Computed values

DFT-r2SCAN gives SrCu2Zn (R-3m) an energy above the convex hull of 0.0 meV atom⁻¹, an E_coh per atom of 2.92 eV/atom, a density of states at the Fermi level of 0.43 per eV per atom, a bare linear specific-heat coefficient γb of 4.08 mJ/(mol K²) and a crystallographic density Dx of 5.65 g cm⁻³.
DFT-r2SCAN predicts that YNi2RuGa4 (R-3m) has an energy above the convex hull of 77 meV atom⁻¹, an E_coh per atom of 4.37 eV/atom, a density of states at the Fermi level of 0.42 per eV per atom, a bare linear specific-heat coefficient γb of 7.92 mJ/(mol K²) and a crystallographic density Dx of 7.80 g cm⁻³.